formula	space group	system	method	remark	result
CrSCl	-	sheet, two layers, parallel, Cl over Cr	LAK	doubtful	ionization potential (IP) 7.20 eV
AuInSe2(001) surface	I-42m	Au termination above 2 Se, from the bulk band edges	hybrid DFT (HSE06)	-	surface ionization potential (IP) 6.30 eV